DFT results

- ilmenite-type ZnGeO3 (R-3), interstitial Zn, in the growth that favours it most: r²SCAN with HSE06 band edges (remark: further charges may be stable) formation energy with Fermi level at valence band top (charge +2) -3.87 eV, formation energy with Fermi level at valence band top (charge 0) 4.88 eV
- Mo1 N1 O5 (C2/c, monoclinic), at 4 GPa: r²SCAN net magnetic moment 0.14 μB/atom
- lanthanum platinum bismuthide (P63mc, hexagonal): r²SCAN+rVV10 permittivity at 633 nm (ε1) 4.5, permittivity at 633 nm (ε2) 28
- La3GaO6 (lanthanum gallium oxide) (Cmc21, orthorhombic): r²SCAN+rVV10 density 6.18 g/cm³, energy above competing phases 2 meV/atom, cohesive energy 6.67 eV/atom
- Ag5CuCl8 (I-4): r²SCAN+U+rVV10 mean Bader charge (Ag) 0.68 e, mean Bader charge (Cu) 0.97 e, mean Bader charge (Cl) -0.55 e
- Ca4Ag2N (calcium silver nitride) (I41/amd, tetragonal): r²SCAN nearest neighbours (Ca–N) 2.36 Å, nearest neighbours (Ag–Ag) 3.12 Å
- Ti5VAu2 (P-4m2): r²SCAN elastic constant (C11) 266 GPa, elastic constant (C12) 92.4 GPa, elastic constant (C13) 79.4 GPa, elastic constant (C33) 265 GPa, elastic constant (C44) 73.2 GPa, elastic constant (C66) 70.0 GPa
- uranium(VI) oxide (P6/mmm, hexagonal): HSE computed band gap 1.76 eV; vs observed: UO3 (phase not stated): band gap 2.3 eV
- CsLuCdTe3 (cesium lutetium cadmium telluride) (Cmcm, orthorhombic): r²SCAN+rVV10 and r²SCAN electron Frohlich coupling 1.71, electron polaron binding 27 meV, electron polaron mass 0.63 m_e, hole Frohlich coupling 1.66, hole polaron binding 26 meV, hole polaron mass 0.59 m_e
- H1 Nd1 O11 S3 (P21/c, monoclinic): r²SCAN mean Bader basin volume (Nd) 16.0 Å³, mean Bader basin volume (H) 1.4 Å³, mean Bader basin volume (S) 3.6 Å³, mean Bader basin volume (O) 16.5 Å³
- Li7TaO6 (lithium tantalum oxide) (R3, rhombohedral): vdW-DF-C09 hole mass (harmonic mean over directions) 1.162 m_e
- Cs6AuCl5 (C2/m): r²SCAN+rVV10 mean electron effective mass 1.60 m_e
- tetragonal Nb5Ge3: r²SCAN rms displacement along one axis at 298 K (Nb) 0.061 Å, rms displacement along one axis at 298 K (Ge) 0.066 Å
- ZrFeAs2 (P4/nmm): r²SCAN mean Bader basin volume (Zr) 13.9 Å³, mean Bader basin volume (Fe) 12.6 Å³, mean Bader basin volume (As) 20.5 Å³
- Ni-Cu compound Ni5Cu (P4/mmm, tetragonal), (110)-oriented surface, 5.2 Å film: HSE (remark: doubtful: it includes the strain energy of another functional's geometry) surface energy 1.23 J/m2
- C10H8Cl2Fe (C2/c): r²SCAN+rVV10 elastic constant (C44) 4.5 GPa, elastic constant (C55) 9.6 GPa, elastic constant (C66) 7.2 GPa, elastic constant (C15) 4.7 GPa, elastic constant (C25) -0.9 GPa, elastic constant (C35) -1.4 GPa
- Cs2NaSbBr6 (Fm-3m): r²SCAN+rVV10 mean Bader charge (Cs) 0.87 e, mean Bader charge (Na) 0.86 e, mean Bader charge (Sb) 1.47 e, mean Bader charge (Br) -0.68 e
- K2CeUN4 (P2/m): r²SCAN + spin-orbit coupling r2SCAN gap with the coupling 1.08 eV
- La6RhBr10 (lanthanum rhodium bromide) (P-1, triclinic): r²SCAN+rVV10 mean Bader basin volume (La) 24.1 Å³, mean Bader basin volume (Rh) 36.3 Å³, mean Bader basin volume (Br) 40.7 Å³
- Ba-Ni-In compound BaNi2In2 (P4/nmm, tetragonal): r²SCAN permittivity at 633 nm (ε1) -6.4, permittivity at 633 nm (ε2) 14
- Hf-Mn compound Hf2Mn (P-3m1, trigonal): r²SCAN net magnetic moment 0.00 μB/atom
- Ge1 Hg1 Li1 Na1 Se4 (I-4, tetragonal): HSE computed band gap 2.31 eV
- Y-Cu-Al compound YCu4Al (Cmmm, orthorhombic): r²SCAN bulk modulus 118 GPa
- MnSc3S6 (R3): r²SCAN volume 20.4 Å³/atom
- Au(001) on Al-ended LiAlO2(101) (γ-LiAlO2 structure): r²SCAN+rVV10 (remark: this method failed a lab check: a work of adhesion's change between two substrates) work of separation 0.95 J/m², work of adhesion (at most twice the metal's surface energy) 0.95 J/m², contact angle 108 degrees
- Sc2O3(100) covered by Ta3Al2C(100): r²SCAN+rVV10 shortest distance across 1.90 Å, interface dipole 0.57 eV
- ferric arsenate (Imma, orthorhombic): r²SCAN+U shifted to the HSE06 gap refractive index at 589 nm (along a) 1.86, refractive index at 589 nm (along b) 1.99, refractive index at 589 nm (along c) 1.97
- NaLi6IrO6 (sodium lithium iridium oxide) (C2/m, monoclinic): HSE computed band gap 1.73 eV
- 4H-silicon carbide (P63mc, hexagonal), H–Ge defect pair (H_i–Ge_Si): HSE binding energy (positive if they attract) (Fermi level at the valence band's top) 0.04 eV, binding energy (positive if they attract) (Fermi level at mid-gap) 0.04 eV, binding energy (positive if they attract) (Fermi level at the conduction band's bottom) -0.03 eV, binding energy (positive if they attract) (between neutral defects) -0.02 eV
- La2AgSe (lanthanum silver selenide) (Cmcm, orthorhombic): r²SCAN+rVV10 formation energy -1.22 eV/atom
- Sr-Ca-Pd compound SrCa2Pd2 (P4/mbm, tetragonal): r²SCAN formation energy -0.53 eV/atom
- SrSi6N8(010) covered by TiO2(101) [P42/mnm], fit 3: r²SCAN+rVV10 work of separation 2.19 J/m², shortest distance across 1.70 Å, interface dipole -0.591 eV